## Cu2CdGeTe2Se2 (C2)
HSE06+D3 results
computed smallest valence-to-conduction band separation at the same k-point: 0.95 eV
computed E_g (with SOC): 0.82 eV
crystallographic density D_x: 6.09 g/cm3
signed distance to the hull of all other phases (positive above): 9 meV per atom

## LiAlSnS4 (I-4, tetragonal)
HSE06 hybrid DFT results
computed smallest valence-to-conduction band separation at the same k-point: 3.71 eV

## NaCeTi2O6 (R32)
r2SCAN+U results
computed smallest valence-to-conduction band separation at the same k-point: 0.76 eV

## SrGe2P2 (P42mc, tetragonal)
HSE06 hybrid DFT results
computed smallest valence-to-conduction band separation at the same k-point: 1.23 eV
computed E_g (with SOC): 1.12 eV

## KNaHg2Br6 (R-3, rhombohedral)
r2SCAN+rVV10 results
computed smallest valence-to-conduction band separation at the same k-point: 2.77 eV
computed E_g (with SOC): 2.67 eV

## Lu2ZrO5 (Cmcm, orthorhombic)
HSE06 hybrid DFT results
computed smallest valence-to-conduction band separation at the same k-point: 5.97 eV
computed E_g (with SOC): 5.78 eV

## C10H10Cl2N6O (P-1, triclinic)
r2SCAN+rVV10 results
computed smallest valence-to-conduction band separation at the same k-point: 3.62 eV

## ordered Hg0.25Cd0.75Te (P-43m, cubic)
HSE06 hybrid DFT results
computed smallest valence-to-conduction band separation at the same k-point: 1.06 eV
measured: Hg0.25Cd0.75Te (alloy, F-43m): optical gap 1.15 eV (film, electrodeposited as x = 0.72, annealed at 300 C with Hg loss, optical absorption)

## RbFe2AuCl8 (P-1)
r2SCAN+U+rVV10 results
computed smallest valence-to-conduction band separation at the same k-point: 1.86 eV
computed E_g (with SOC): 1.69 eV

## Cs2SeO3 (P-3m1)
HSE06 hybrid DFT results
computed smallest valence-to-conduction band separation at the same k-point: 5.60 eV
computed E_g (with SOC): 5.52 eV

## CaBiRuO6 (P-31c, trigonal)
HSE06 hybrid DFT results
computed smallest valence-to-conduction band separation at the same k-point: 2.14 eV

## Rb2Sr(SeO4)2 (R-3m, rhombohedral)
HSE06 hybrid DFT results
computed smallest valence-to-conduction band separation at the same k-point: 6.07 eV
computed E_g (with SOC): 6.07 eV